| crystal | symmetry | theory | remark | result |
|---|---|---|---|---|
| Ta5Au3 | P4/mmm | PBEsol | - | conventional cell volume (Z = 1) 137.3 Å³; volume per atom 17.17 Å³ |
| C18H16Br2N4 | P2_1/c, monoclinic | r2SCAN+rVV10 | - | unit cell volume 823.2 Å³; number of formula units Z 2 |
| PbCd3Se4 | Cm | PBEsol | - | volume of the conventional unit cell (16 atoms) 453.2 Å³ |
| W8AlB3 | P422, tetragonal | r2SCAN | - | unit cell volume 155.8 Å³; number of formula units Z 1 |
| CsRbBr2F2 | I4mm, tetragonal | PBEsol | - | volume of the unit cell 338.6 Å³; number of formula units Z 2 |
| W | Im-3m | revPBE | - | cell volume 32.54 Å³; number of atoms in the cell 2; volume per atom 16.27 Å³ |
| fluorite cadmium difluoride | - | vdW-DF-cx | - | unit cell volume (Z = 4) 155.6 Å³ |
| zinc-blende aluminum monophosphide | F-43m, cubic | r2SCAN | - | cell volume 164.7 Å³; number of formula units Z 4 |
| Mg2CdSc6Zn3 | Cmmm | r2SCAN | - | cell volume (Z = 2) 492.9 Å³ |
| V3O5F | P2_1, monoclinic | r2SCAN+U | - | volume of the conventional unit cell 184.0 Å³; number of formula units Z 2 |
| Pd6Tl2B | Fm-3m | PBEsol | - | volume of the unit cell 549.4 Å³; number of formula units Z 4 |
| RbAgO2 | Cmcm | r2SCAN+rVV10 | doubtful: it relaxed to a cell whose proportions differ from the given one's by over 8% | unit cell volume 323.7 Å³; number of atoms in the cell 16; volume per atom 20.23 Å³ |
| zircon-type lutetium(III) phosphate | - | N12 | - | volume of the conventional unit cell 271.5 Å³; number of atoms in the cell 24 |
| Bi2Pb2O7 | Fd-3m | r2SCAN | - | unit cell volume 1376 Å³; number of formula units Z 8; volume per atom 15.64 Å³ |
| Ti3Cu4Ga2 | C2/m, monoclinic | r2SCAN | - | cell volume V 250.0 Å³; number of formula units Z 2; volume per atom 13.89 Å³ |
| Sr2MgAlN3 | P2_1, monoclinic | r2SCAN | - | unit cell volume 208.2 Å³; number of formula units Z 2 |
| Bi2Te | P-3m1, trigonal | r2SCAN+D4 | - | unit cell volume (Z = 3) 319.0 Å³; volume per atom 35.44 Å³ |
| TaVPt6 | Cmmm | LDA | - | conventional cell volume 235.5 Å³; number of formula units Z 2 |
| D022 VNi3 | - | LDA | - | unit-cell volume (Z = 2) 83.48 Å³ |
| MoNi | P4/mmm, tetragonal | MACE-MPA-0 (machine-learned potential) | - | cell volume 26.40 Å³; number of formula units Z 1 |
| yttrium nickelate | Pnma, orthorhombic | r2SCAN | - | conventional cell volume (Z = 4) 210.0 Å³; volume per atom 10.50 Å³ |
| Sb3GaSe2Te4 | Cm, monoclinic | PBE+D3(BJ) | - | cell volume (20 atoms) 569.1 Å³ |
| BiSI | C2/m | rVV10 | - | conventional cell volume 385.5 Å³; number of atoms in the cell 12 |
| K3Ce3MnS8 | R-3m | r2SCAN+rVV10 | - | unit-cell volume (hexagonal axes, Z = 3) 1236 Å³ |